Calculated properties

## Cd2SSe [Pmmn], (100) surface, 5.8 Å film
r2SCAN results
work function: 5.0 eV

## rhombohedral ordered Ba0.8Ca0.2S [R-3m], (10-110) surface, top layer Ba4CaS5, then Ba4CaS5, from the bulk band edges
HSE06 results
surface electron affinity χ: 1.9 eV